Calculated properties

compound  symmetry  system  functional  remark  highest optical phonon frequency at Γ [cm-1]
Hf2Pd  I4/mmm  ε_biax = +0.5% in the (001) plane  DFT (r2SCAN)  without LO-TO splitting  174
ordered Hf0.75Zr0.25N  P-6m2  -  DFT (r2SCAN)  without LO-TO splitting  644